DFT results

1. RuAsTe [P2$_1$, No. 4]: PBEsol V/N 19.5 Å³ per atom
2. ErHgSn [P63mc]: r2SCAN V/N 24.4 Å³ per atom
3. Nb2CoB2 [Immm]: r2SCAN V/N 11.1 Å³ per atom
4. Cs$_3$Pb$_2$CeS$_6$ [C2/m, No. 12]: r2SCAN+rVV10 V/N 30.6 Å³ per atom